| Crystal | Space group | Functional | Result |
|---|---|---|---|
| NiRh4Ir5 | #123 | r2SCAN | Ni–Ir nearest-neighbor distance 2.57 Å; minimum Ir–Ir interatomic distance 2.70 Å; minimum Rh–Rh interatomic distance 2.70 Å |
| orthorhombic RuP2 (010) on a trigonal Mg4Ta2O9 (0001) substrate | - | r²SCAN+rVV10 | interfacial work of separation 0.50 J m-2; closest atomic contact across the interface 2.73 Å; interface dipole (ID) 0.19 eV |